PrMnSiH in P4/nmm, tetragonal | DFT-r2SCAN | volume of the unit cell (Z = 2): 132.9 Å³ | volume per atom: 16.61 Å³